DFT results

* tetragonal CrFe₃Rh₁₂ intermetallic in P4/mmm: r²SCAN local magnetic moment on Cr -2.60 Bohr magnetons
* triclinic Rb₂GaNpCl₆ (rubidium gallium neptunium chloride) in P1̄: r2SCAN+rVV10 local magnetic moment on Np 3.67 Bohr magnetons
* monoclinic Ba₈Rh₂N (barium rhodium nitride) in C2/m: r2SCAN+rVV10 local magnetic moment on Rh -0.05 Bohr magnetons
* AlW4S8 in F-43m: r²SCAN local magnetic moment on W 0.15 Bohr magnetons
* monoclinic CaPbCrCl₆ (calcium lead chromium chloride) in Cc: r2SCAN+U+rVV10 local magnetic moment on Cr 3.45 Bohr magnetons
* monoclinic Br4 Cl2 K2 U1 in C2/m: r2SCAN+U local magnetic moment on U 1.89 Bohr magnetons
* trigonal CsBaNpBr₆ (cesium barium neptunium bromide) in P3̄1c: r2SCAN+U local magnetic moment on Np 3.78 Bohr magnetons
* orthorhombic NaAg₂CuCl₅ (sodium silver copper chloride) in Cmc2₁: r2SCAN+U+rVV10 local magnetic moment on Cu 0.48 Bohr magnetons
* monoclinic Cl1 Cs2 O2 in C2/m: r2SCAN+rVV10 local magnetic moment on O 0.32 Bohr magnetons
* Cu2MnGaTe4 in I-42m: r2SCAN+rVV10 local magnetic moment on Cu -0.11 Bohr magnetons, local magnetic moment on Mn 4.19 Bohr magnetons, local magnetic moment on Te -0.06 Bohr magnetons